Simulation summary

Task: estimate the DFT (r2SCAN) result for Hf4AgZn (P4/mmm).
Answer: E above hull 0.0 meV/atom, E_coh 5.12 eV per atom, N(EF) 0.51 per eV per atom, γ_band 7.20 mJ/(mol K²), ρ_calc 12.28 g/cm³ and heat of formation with spin-orbit effects included -0.156 eV per atom